Within DFT-r2SCAN, titanium nickel copper hydride (TiNi15Cu14H16) (P1) is found to have a total magnetic moment of 0.00 μB/formula unit.

Within DFT-r2SCAN, Hf6C (P-31m) is found to have a total magnetic moment of 0.00 μB/formula unit.

Within r2SCAN+rVV10, sodium nickel hydride (NaNiH3) (Pm-3m) is found to have a total magnetic moment of 0.00 μB/formula unit.

Within DFT-r2SCAN, scandium platinum silicide (Sc2PtSi2) (C2/m) is found to have a total magnetic moment of 0.52 μB/formula unit.

scandium zirconium nitride (ScZr4N4) (I4/m) was studied in DFT-r2SCAN, where its total magnetic moment equals 0.00 μB/formula unit.

Within r2SCAN+rVV10, C6H14CuN4O12 (P-1) is found to have a total magnetic moment of 1.00 μB/formula unit.

Ni3Co2 intermetallic (C2/c) was studied in DFT-HSE06 (remark: another spin order may be lower), where its total magnetic moment equals 6.28 μB/formula unit.

Sr3Ta4O12 (Im-3) was studied in r2SCAN+rVV10, where its total magnetic moment equals 0.00 μB/formula unit.